{"compound": "LiRhP4O12", "space_group": "C2/c", "method": "r2SCAN shifted to the HSE06 gap", "onset of direct absorption at 1 per μm [eV]": 3.93, "calculated onset above band gap [eV]": 0.12, "onset of direct absorption at 10 per μm [eV]": 5.83, "direct absorption at 589 nm [per μm]": 0.00, "efficiency of an ideal solar cell 0.5 μm thick by direct absorption [%]": 0.1}
{"compound": "AsFeO4", "space_group": "Pmn21", "method": "r2SCAN+U shifted to the HSE06 gap", "onset of direct absorption at 1 per μm [eV]": 3.81, "calculated onset above band gap [eV]": 0.12, "onset of direct absorption at 10 per μm [eV]": 4.00, "direct absorption at 589 nm [per μm]": 0.00, "efficiency of an ideal solar cell 0.5 μm thick by direct absorption [%]": 0.3}
{"compound": "Cl8Mg2NaTl", "space_group": "P2/m", "method": "r2SCAN shifted to the HSE06 gap", "onset of direct absorption at 1 per μm [eV]": 3.03, "calculated onset above band gap [eV]": 0.13, "onset of direct absorption at 10 per μm [eV]": 3.25, "direct absorption at 589 nm [per μm]": 0.00, "efficiency of an ideal solar cell 0.5 μm thick by direct absorption [%]": 4.0}
{"compound": "Ho2Rb3Se6Tb", "space_group": "C2/m", "method": "r2SCAN+rVV10 shifted to the HSE06 gap", "remark": "4f levels left out", "onset of direct absorption at 1 per μm [eV]": 3.51, "calculated onset above band gap [eV]": 0.81, "onset of direct absorption at 10 per μm [eV]": 3.59, "direct absorption at 589 nm [per μm]": 0.00, "efficiency of an ideal solar cell 0.5 μm thick by direct absorption [%]": 0.9}